First-principles data

formula  symmetry  method  computed energy gap [eV]
rhombohedral In2Rh3S2  R-3m  HSE06  0.00